DFT results

Within hybrid DFT (HSE06), the (112) surface of CuCdF4 (space group I4/mcm) (ending in F over 2 F, from the bulk band edges) is found to have an E_vac − E_VBM of 9.31 eV.